Simulation summary

According to GGA-PBE, Ti2V3Ir2Al [P-4m2] has a formation energy from the elements of -0.53 eV/atom.